Simulation summary

Crystal & Symmetry & Theory & Result \\
\hline
WAlN2 & P3m1 & rSCAN & unit cell volume 43.99 Å³; number of atoms in the cell 4 \\
P2Se3 & P-3m1 & rev-vdW-DF2 & cell volume 106.5 Å³; number of formula units Z 1; volume per atom 21.29 Å³ \\
HgCd3Se3Te & P3m1 & r²SCAN+rVV10 & unit cell volume 239.8 Å³; number of atoms in the cell 8; volume per atom 29.98 Å³ \\
ZrTiAl & P63/mmc & r²SCAN+rVV10 & unit cell volume (6 atoms) 110.5 Å³; volume per atom 18.41 Å³ \\
CaLa3Si8 & P6/mmm & DFT-PBEsol & unit cell volume 248.4 Å³; number of formula units Z 1; volume per atom 20.70 Å³ \\
K2NiSn3As4 & P-3m1 & DFT-r2SCAN & unit-cell volume 527.6 Å³; number of atoms in the cell 20; volume per atom 26.38 Å³ \\
Os2Be2SiP & C2 & DFT-r2SCAN & unit cell volume (Z = 2) 136.0 Å³ \\
KO3Cl phase II & R3m & DFT (LDA) & unit cell volume (hexagonal axes) 220.1 Å³; number of formula units Z 3 \\
CdHgTe2 & P-4m2 & PBE+D3 & unit cell volume 138.8 Å³; number of formula units Z 1 \\
CdSnHg2TeS3 & I4/mmm & SevenNet-l3i5 (machine-learned potential) & conventional cell volume 779.9 Å³; number of atoms in the cell 32 \\
Ti2CO & R-3m & DFT-r2SCAN & volume of the unit cell (hexagonal axes, Z = 3) 119.9 Å³ \\
ScAlN2 & C2/m & PET-OMat-S (machine-learned potential) & unit cell volume 161.5 Å³; number of formula units Z 4 \\
NbRu5CoAl5 & I-4m2 & HSEsol+SOC & conventional cell volume (24 atoms) 312.8 Å³ \\
Co2Te3O8 & C2/c & DFT-PBEsol & volume of the unit cell 722.8 Å³; number of formula units Z 4 \\
rock salt magnesium selenide & - & SCAN & cell volume V 162.4 Å³; number of atoms in the cell 8; volume per atom 20.30 Å³ \\
Hg4SiO4 & P-42_1c & r²SCAN+rVV10 & unit cell volume 328.5 Å³; number of formula units Z 2 \\
CeCu2Ge2 & I4/mmm & DFT-PBEsol & cell volume (Z = 2) 169.4 Å³; volume per atom 16.94 Å³ \\
ordered Cs0.5Rb1.5Se & P-4m2 & DFT-r2SCAN & cell volume V (6 atoms) 271.3 Å³ \\
MnFe3PdNi & Pm & PET-OMat-S (machine-learned potential) & cell volume 72.54 Å³; number of formula units Z 1; volume per atom 12.09 Å³ \\
LaY2In3Se6 & C2/c & DFT-PBEsol & volume of the unit cell 1355 Å³; number of atoms in the cell 48; volume per atom 28.22 Å³ \\
zinc blende gallium monophosphide & F-43m & SevenNet-0 (machine-learned potential) & unit cell volume 167.1 Å³; number of atoms in the cell 8 \\
MnFe2Ge3 & Cmmm & PET-OMat-S (machine-learned potential) & cell volume (12 atoms) 176.3 Å³ \\
Al2BiSb & Pna2_1 & r²SCAN+rVV10 & unit-cell volume (16 atoms) 487.2 Å³ \\
In2Se5 & I4/m & r²SCAN+rVV10 & cell volume (14 atoms) 377.7 Å³ \\
Sr3Ge2N2 & P2_1/m & DFT-r2SCAN & unit cell volume (Z = 2) 312.8 Å³ \\
A7 elemental antimony & - & DFT-HSE06 & conventional cell volume (hexagonal axes, 6 atoms) 186.9 Å³ \\
ZrTi2Mn & P4/mmm & DFT-r2SCAN & unit cell volume 66.46 Å³; number of formula units Z 1; volume per atom 16.61 Å³ \\
Ca3Pd2Sn2 & Pbcm & DFT-r2SCAN & cell volume V (28 atoms) 696.6 Å³ \\
Sc2GaAl2P5 & Imm2 & DFT-PBEsol & unit cell volume (Z = 2) 443.4 Å³ \\
BiAlTe2 & P-3m1 & r²SCAN+rVV10 & unit cell volume (Z = 2) 260.9 Å³ \\
Ba2LaAsO6 & C2/m & DFT-r2SCAN & volume of the unit cell (20 atoms) 297.5 Å³; volume per atom 14.88 Å³ \\
Ba2SrCaSn4O12 & I4/mmm & DFT (LDA) & volume of the unit cell (40 atoms) 530.6 Å³ \\